{"formula": "monoclinic Zr2CuGe2", "sg": "C2/m", "xc": "r²SCAN", "crystallographic density D_x [g/cm3]": 7.55, "ΔE vs. competing phases [meV/atom]": 12, "cohesive energy of the solid [eV atom⁻¹]": 5.32, "DOS at the Fermi level [per eV per atom]": 0.44}
{"formula": "amorphous Hf53Sc47 oxide", "xc": "r2SCAN+rVV10", "remark": "a learned potential made the glass", "mass density ρ_m [g/cm3]": 7.03}
{"formula": "orthorhombic SiGe3O8", "sg": "P21212", "xc": "HSE", "crystallographic density D_x [g/cm3]": 3.348, "mean nearest-neighbour distance [Å]": 1.685, "lattice parameter a [Å]": 7.142, "cell length b [Å]": 7.192, "lattice parameter c [Å]": 7.221, "mean Si–neighbor distance (4 nearest neighbors) [Å]": 1.620}
{"formula": "monoclinic Ca3Ni4Mn(SO4)8", "sg": "C2/m", "xc": "r2SCAN+U", "crystallographic density D_x [g/cm3]": 3.42, "ΔE vs. competing phases [meV/atom]": 15}
{"formula": "CsSc4Ir12Zn2Sn2", "sg": "P4/mmm", "xc": "r²SCAN", "crystallographic density D_x [g/cm3]": 13.04, "ΔE vs. competing phases [meV/atom]": 78, "cohesive energy of the solid [eV atom⁻¹]": 5.86, "DOS at the Fermi level [per eV per atom]": 0.61}
{"formula": "amorphous Si78Sc22 oxynitride with 9% N", "xc": "a learned potential", "dens. [g/cm3]": 2.572, "number density n [atoms/nm³]": 72.031, "average cation coordination number": 4.302}
{"formula": "tetragonal Sr2Au3AlSn4", "sg": "P-4m2", "xc": "r²SCAN", "crystallographic density D_x [g/cm3]": 8.47}
{"formula": "orthorhombic CsLiO", "sg": "Cmce", "xc": "r2SCAN+rVV10", "crystallographic density D_x [g/cm3]": 4.46, "ΔE vs. competing phases [meV/atom]": 25, "cohesive energy of the solid [eV atom⁻¹]": 3.32}
{"formula": "triclinic InGa2AlO6", "sg": "P-1", "xc": "r²SCAN", "crystallographic density D_x [g/cm3]": 5.70, "ΔE vs. competing phases [meV/atom]": 23, "cohesive energy of the solid [eV atom⁻¹]": 5.18}
{"formula": "La2Th3", "sg": "Immm", "xc": "r2SCAN+rVV10", "crystallographic density D_x [g/cm3]": 9.85, "ΔE vs. competing phases [meV/atom]": 25, "cohesive energy of the solid [eV atom⁻¹]": 5.48, "DOS at the Fermi level [per eV per atom]": 1.34}
{"formula": "BaHfAs2", "sg": "R-3m", "xc": "r2SCAN+rVV10", "crystallographic density D_x [g/cm3]": 7.36, "ΔE vs. competing phases [meV/atom]": -30, "cohesive energy of the solid [eV atom⁻¹]": 5.05, "DOS at the Fermi level [per eV per atom]": 0.12}
{"formula": "Li2Sr3Nb4O13", "sg": "I4/mmm", "xc": "r²SCAN", "crystallographic density D_x [g/cm3]": 5.21, "ΔE vs. competing phases [meV/atom]": 16, "cohesive energy of the solid [eV atom⁻¹]": 6.25, "DOS at the Fermi level [per eV per atom]": 0.16}